PET-OMAD-S (machine-learned potential) gives Nb2Pt3 (I4/mmm) a K0 of 220 GPa.